DFT results

Formula	Space group	Method	Surface energy [J/m²]
NaInSnO$_{4}$(011)	P2$_{1}$/c	r²SCAN	1.27